Calculated properties

We ran r2SCAN+rVV10 on Tl2SrTa2O7 [I4/mmm] and found that its average volume per atom is 14.9 Å³ per atom.
When LaBi2O3 [P-3m1] is calculated with r2SCAN+rVV10, the average volume per atom is 20.7 Å³ per atom.